Calculated properties

RuCo2HfB (P4/mmm) was studied in r²SCAN, where its DOS(EF) (with SOC) equals 0.37 per eV per atom and its E_coh (SOC) equals 5.91 eV per atom.

Within r²SCAN, Ba2Ir7O18 (P-1) is found to have a DOS(EF) (with SOC) of 0.45 per eV per atom.

Within r²SCAN, Al7Au3Ce (R-3c) is found to have a DOS(EF) (with SOC) of 0.28 per eV per atom.

AuPd2Ni (P4/mmm) was studied in r²SCAN, where its DOS(EF) (with SOC) equals 0.77 per eV per atom.

Ir6Ni5W (Immm) was studied in r²SCAN, where its DOS(EF) (with SOC) equals 0.91 per eV per atom and its E_coh (SOC) equals 5.79 eV per atom.

Within r²SCAN, InPt5P (P4/mmm) is found to have a DOS(EF) (with SOC) of 0.18 per eV per atom.

Within r²SCAN, ordered Ta0.25Nb0.75Mn (P4/mmm) is found to have a DOS(EF) (with SOC) of 0.29 per eV per atom and an E_coh (SOC) of 4.96 eV per atom.

InPt3Mg3 (R-3m) was studied in r²SCAN, where its DOS(EF) (with SOC) equals 0.42 per eV per atom.

Within r2SCAN+rVV10, Ba2Pd4Bi3As (P-4m2) is found to have a DOS(EF) (with SOC) of 0.52 per eV per atom.

Within r²SCAN, Ti2NpLi3S6 (P-1) is found to have a DOS(EF) (with SOC) of 0.06 per eV per atom.

AmCuBaS3 (Cmcm) was studied in r²SCAN, where its DOS(EF) (with SOC) equals 0.58 per eV per atom.

Ta3HfCa4N8 (R-3m) was studied in r²SCAN, where its DOS(EF) (with SOC) equals 0.26 per eV per atom and its E_coh (SOC) equals 6.23 eV per atom.

Within r²SCAN, IrNbTi2 (Fm-3m) is found to have a DOS(EF) (with SOC) of 1.07 per eV per atom and an E_coh (SOC) of 6.07 eV per atom.

Zn2Pt8Ti (C2/m) was studied in r²SCAN, where its DOS(EF) (with SOC) equals 0.85 per eV per atom and its E_coh (SOC) equals 4.95 eV per atom.

Within r²SCAN, ordered Hf0.5Zr0.5NiGe2 (P4mm) is found to have a DOS(EF) (with SOC) of 0.55 per eV per atom.

Within r²SCAN, Ni5Te4 (I4/m) is found to have a DOS(EF) (with SOC) of 0.73 per eV per atom.

Cu10Sb3 (P63/m) was studied in r²SCAN, where its DOS(EF) (with SOC) equals 0.21 per eV per atom.

NbRh2Au (P4/mmm) was studied in r²SCAN, where its DOS(EF) (with SOC) equals 0.27 per eV per atom.

IrRh5Cr2 (Pbam) was studied in r²SCAN, where its DOS(EF) (with SOC) equals 0.94 per eV per atom and its E_coh (SOC) equals 5.13 eV per atom.

ThCe2Na3S6 (C2/m) was studied in r²SCAN, where its DOS(EF) (with SOC) equals 0.54 per eV per atom.

Ra2LaIrO6 (Fm-3m) was studied in r²SCAN, where its DOS(EF) (with SOC) equals 0.27 per eV per atom.

Within r²SCAN, PtIr3Rh3 (R-3) is found to have a DOS(EF) (with SOC) of 1.08 per eV per atom and an E_coh (SOC) of 5.74 eV per atom.

Within r²SCAN, Mg14ZrBi (P-6m2) is found to have a DOS(EF) (with SOC) of 0.45 per eV per atom.

Within r²SCAN, Am3GaMnS7 (P6_3) is found to have a DOS(EF) (with SOC) of 0.77 per eV per atom.

YSbAs2 (Pm) was studied in r2SCAN+rVV10, where its DOS(EF) (with SOC) equals 0.04 per eV per atom.

Zn3BaFr2F12 (R-3m) was studied in r²SCAN, where its DOS(EF) (with SOC) equals 0.25 per eV per atom.

Ir9RhV2 (P4/mmm) was studied in r²SCAN, where its DOS(EF) (with SOC) equals 0.75 per eV per atom and its E_coh (SOC) equals 6.36 eV per atom.

Within r²SCAN, IrTi4Hf (C2/m) is found to have a DOS(EF) (with SOC) of 0.82 per eV per atom and an E_coh (SOC) of 5.58 eV per atom.

Within r2SCAN+rVV10, AlAuSr2 (R3m) is found to have a DOS(EF) (with SOC) of 0.61 per eV per atom.

Co7Hf2 (Fmmm) was studied in r²SCAN, where its DOS(EF) (with SOC) equals 0.92 per eV per atom and its E_coh (SOC) equals 5.14 eV per atom.

VTaTh2N6 (P2_1/c) was studied in r²SCAN, where its DOS(EF) (with SOC) equals 0.003 per eV per atom.

Within r²SCAN, Dy5Au2Bi (I4/mcm) is found to have a DOS(EF) (with SOC) of 0.81 per eV per atom.